Calculated properties

Ba(H2PO4)2 [Pccn]
functional: DFT (r2SCAN)
electrons per atom (filled shells, Ba 5p): 6.0
band centre from the valence band top (filled shells, Ba 5p): -9.71 eV
electrons per atom (filled shells, H 1s): 0.4
band centre from the valence band top (filled shells, H 1s): -7.35 eV
electrons per atom (filled shells, P 3p): 1.1
band centre from the valence band top (filled shells, P 3p): -4.90 eV

Zr3SiP [Cmcm]
functional: DFT (r2SCAN)
volume: 19.8 Å³ per atom

Ca2MnF6 [P4_2/mnm]
functional: r2SCAN+U
magnetisation: 0.43 T

RbCeF5 [C2/c]
functional: DFT (r2SCAN)
energy above hull: 0.0 meV/atom
cohesive energy: 5.09 eV/atom
density: 4.58 g/cm³

C25H30Cl2FeN6O8 [P1]
functional: r2SCAN + SOC
valence spin splitting: 3 meV
conduction spin splitting: 0.00 meV

ScFe2BP [I4mm]
functional: DFT (r2SCAN)
Curie temperature: 933 K
mean field temperature: 1590 K
Curie Weiss temperature: 1590 K
magnon bandwidth: 819 meV

SrPd3AgAu [P-6m2]
functional: DFT (r2SCAN)
absorption of a small sphere in water (400 to 700 nm): 19 μm²/μm³
absorption of a small sphere in water (700 to 1350 nm): 4.9 μm²/μm³

MgZnSe2 [R3m], Al on the Zn site, in the growth that favours it most
functional: r2SCAN+rVV10 with HSE06 band edges
formation energy with Fermi level at valence band top (charge +1): -1.80 eV
formation energy with Fermi level at valence band top (charge 0): 0.93 eV
formation energy with Fermi level at valence band top (charge -1): 4.43 eV

KNaWCl6 [P-31c]
functional: r2SCAN+U+rVV10 shifted to the HSE06 gap
refractive index at long wavelengths: 1.82
electronic permittivity: 3.30
refractive index at 589 nm: 1.88
birefringence at long wavelengths: 0.013
birefringence at 589 nm: 0.003
onset of direct absorption at 1 per μm: 1.55 eV

Mg2Hg3Se5 [I-4m2]
functional: PET-MAD-S 1.6 (machine-learned potential)
remark: without LO-TO splitting
highest zone-center phonon frequency: 302 cm⁻¹

double perovskite Ba2CoWO6, at 300 K
functional: r2SCAN+U
frequency below which heat is carried (50%): 73 cm-1
frequency below which heat is carried (90%): 339 cm-1

Nb3Pd [Cmmm]
functional: DFT (r2SCAN)
resistivity times mean free path along worst axis: 13.8 ×10⁻¹⁶ Ω m²

FePO4·H2O [C2/c], at 300 K
functional: r2SCAN+U
frequency below which heat is carried (50%): 78 cm-1
frequency below which heat is carried (90%): 207 cm-1

MgCdSi2P4 [I-4], As on Si's site, site 2d at 0 0.5 0.75
functional: hybrid DFT (HSE06)
transition level above valence band (+1/0): 1.72 eV
transition level below conduction band (+1/0): 0.39 eV
transition level above valence band (0/-1): 2.03 eV
transition level below conduction band (0/-1): 0.08 eV

silicon diselenide [P2_1/c], Si self-interstitial, in the growth that favours it most
functional: r2SCAN+rVV10 with HSE06 band edges
formation energy with Fermi level at valence band top (charge +2): 0.33 eV
formation energy with Fermi level at valence band top (charge +1): 1.10 eV
formation energy with Fermi level at valence band top (charge 0): 2.02 eV
formation energy with Fermi level at valence band top (charge -1): 4.29 eV
formation energy with Fermi level at valence band top (charge -2): 7.07 eV

CaSc2TiO6 [R3]
functional: r2SCAN+D3(BJ)-ATM
remark: doubtful: it includes the strain energy of another functional's geometry
formation energy: -3.62 eV per atom

Tb2Mg [I4/mmm]
functional: DFT (r2SCAN)
remark: metallic, and in good metals electrons carry most of the heat
bulk over shear modulus: 1.71
longitudinal sound speed: 3.22 km/s
transverse sound speed: 1.85 km/s
mean sound speed: 2.05 km/s
Debye temperature: 198 K
minimum lattice thermal conductivity: 0.40 W/(m K)

NaLiIrCl6 [P-31c]
functional: DFT (r2SCAN)
mean Bader basin volume (Na): 9.4 Å³
mean Bader basin volume (Li): 3.6 Å³
mean Bader basin volume (Ir): 14.1 Å³
mean Bader basin volume (Cl): 29.6 Å³

Y3Pd5Si [Imma]
functional: DFT (r2SCAN)
electrons per atom (filled shells, Y 4d): 1.9
band centre from the Fermi level (filled shells, Y 4d): -2.44 eV
electrons per atom (filled shells, Pd 4d): 9.3
band centre from the Fermi level (filled shells, Pd 4d): -3.35 eV
electrons per atom (filled shells, Si 3p): 3.0
band centre from the Fermi level (filled shells, Si 3p): -3.73 eV

C18H16CoN6O2S2 [P-1]
functional: r2SCAN+rVV10
energy above hull: 227 meV/atom
cohesive energy: 5.02 eV/atom
density: 1.70 g/cm³

CaAcPH2 [Cmcm]
functional: DFT (r2SCAN)
hole mass (along c): 0.15 m_e
hole mass (along a): 0.92 m_e
hole mass (along b): 1.0 m_e

Sr2Ni2Si5Ge [Amm2], at 4 GPa
functional: MACE-MPA-0 (machine-learned potential)
remark: without LO-TO splitting
highest zone-center phonon frequency: 356 cm⁻¹

Y4AuSeS2 [P2/m]
functional: DFT (r2SCAN)
field gradient Vzz (Se): 4.15 ×10²¹ V/m²
field gradient's asymmetry (Se): 0.47

Y2SnGe [Amm2], 3 + 3 superlattice
functional: HISS
density of states within about 0.4 eV of the Fermi level: 0.413 states/eV per atom